Computed values

Compound  Space group  Functional  Thermoelastic relaxation strength ΔTE (HSE06, T = 300 K) [parts per thousand]
La3Ge6N11  P4bm  derived from first-order quasi-harmonic phonons in HSE06 (with r²SCAN's k-mesh correction)  2.86